Simulation summary

With HSE06 with spin-orbit coupling, we obtain for TlSbTe2 (space group R-3m) a band gap by HSE06 with spin-orbit coupling of 0.00 eV and an inversion energy by HSE06 (negative if inverted) of 0.00 eV.
With HSE06 with spin-orbit coupling, we obtain for ZnPt3O4 (space group P-43n) a band gap by HSE06 with spin-orbit coupling of 0.11 eV, an inversion energy by HSE06 (negative if inverted) of 0.22 eV and a topological band gap by HSE06 of 0.00 eV.